DFT results

ZrHfCN (P6̄m2) by DFT-LDA → density of states within about 0.2 eV of the Fermi energy 0.243 states/eV per atom
CaLa2S4 (Pnma) by r2SCAN+rVV10 → distance to the convex hull 103 meV per atom, E_coh per atom 5.70 eV per atom, crystallographic density Dx 3.96 g/cm3; vs expt.: CaLa2S4 (Th3P4 type, I-43d): density = 4.52 g/cm³ (X-ray)
NiAuO₂ (P6₃/mmc), on the lattice of AuRhO2 by PBEsol+DMFT → largest local d moment surviving at long times in the paramagnet 1.687 Bohr magnetons, maximum instantaneous local moment of a d shell 1.804 Bohr magnetons, quasiparticle mass enhancement factor m*/mb 2.990
AlTiO₃ (R3̄), +1% biaxial strain in the (0001) plane by GAM → density of states within about 0.2 eV of the Fermi energy 0.442 states/eV per atom, spin polarization near the Fermi level 100 %, maximum site-projected spin moment 0.890 Bohr magnetons
Sc6Sn2As (P-62m) by r2SCAN meta-GGA → intraband plasma frequency 2.16 eV, Fermi-surface rms average of vF 2.12 ×10⁵ m/s, λ × ρ0 25.1 ×10⁻¹⁶ Ω m², smallest intraband plasma frequency 1.70 eV, maximum plasma frequency 2.87 eV, resistivity scaling figure of merit ρλ for the best axis 15.2 ×10⁻¹⁶ Ω m²
Nb₄TaC₄ (C2/m) by r2SCAN+rVV10 → calculated electronic band gap 0.0 eV
Sn₃Ge₇ (R3m) by PET-OMAD-S (machine-learned potential) → lowest Γ-point phonon frequency excluding acoustic modes (imaginary reported as negative) 19.39 cm-1
La4GaTeSe2 (P2/m) by r2SCAN+rVV10 → volume-specific absorption cross-section σ_abs/V of a small sphere in H₂O (400–700 nm) 22 μm²/μm³, volume-specific absorption cross-section σ_abs/V of a small sphere in H₂O (700–1350 nm) 12 μm²/μm³